DFT results

Within r2SCAN, La3SbN (space group Pm-3m) is found to have a magnetic moment of 0.00 μB/formula unit.
GaZrSi₂ (space group Imma, no. 74) was studied in r2SCAN, where its magnetic moment equals 0.00 μB/formula unit.
Pr2Sm3Sn4 (space group P21/c) was studied in r2SCAN (remark: 4f moments left out), where its magnetic moment equals 0.00 μB/formula unit.
Within PBE, Mg8Sc2Fe (space group P4/mmm) (remark: another spin order may be lower) is found to have a magnetic moment of 1.41 μB/formula unit.
MnCr₂V₈ (space group C2/m, no. 12) was studied in r2SCAN, where its magnetic moment equals 1.90 μB/formula unit.
antimony telluroiodide (SbTeI) (space group C2/m, no. 12) was studied in optB86b-vdW, where its magnetic moment equals 0.00 μB/formula unit.
Within r2SCAN, Ni3Ga2VO8 (space group R-3m) (remark: another spin order may be lower) is found to have a magnetic moment of 7.0 μB/formula unit.
Within r2SCAN+rVV10, ThHfBr8 (space group C2) is found to have a magnetic moment of 0.00 μB/formula unit.